First-principles data

sulvanite-type copper tantalum selenide by r²SCAN+rVV10 -> cell volume (8 atoms) 176.9 Å³
Li$_{2}$NaO$_{9}$ (Imm2, No. 44) by DFT (PBEsol) -> cell volume V (Z = 2) 252.4 Å³
Sn5Ge4Si (Cm) by DFT (PBEsol) -> cell volume V 560.3 Å³, number of formula units Z 2, volume per atom 28.02 Å³
Al$_{3}$Ag$_{2}$CuO$_{6}$ (C2/m, No. 12) by DFT (PBEsol) -> conventional cell volume (24 atoms) 254.4 Å³
AlGa$_{4}$In$_{3}$P$_{8}$ (Pm, No. 6) by DFT (PBE) -> cell volume V 365.4 Å³, number of atoms in the cell 16
zirconium monosilicide (Cmmm, No. 65) by DFT (PBEsol) -> cell volume V (Z = 2) 69.83 Å³
Lu$_{2}$Br$_{5}$ (P2$_{1}$/m, No. 11) by HSE06+D3(BJ) -> cell volume V (Z = 2) 377.1 Å³
Cu$_{4}$Ni (I4/m, No. 87) by PET-OMat-S (machine-learned potential) -> unit cell volume (10 atoms) 115.3 Å³, volume per atom 11.53 Å³
GaIr$_{2}$Mo (P4/mmm, No. 123) by BEEF-vdW -> unit-cell volume 58.87 Å³, number of formula units Z 1
cubic mercuric fluoride by vdW-DF3-opt2 -> cell volume V 173.6 Å³, number of formula units Z 4, volume per atom 14.47 Å³
Ag$_{5}$Au$_{7}$ (C2/m, No. 12) by DFT (r2SCAN) -> volume of the conventional unit cell 418.0 Å³, number of formula units Z 2
Cu$_{3}$AuPd$_{2}$ (P4/mmm, No. 123) by BEEF-vdW -> cell volume V (6 atoms) 87.07 Å³, volume per atom 14.51 Å³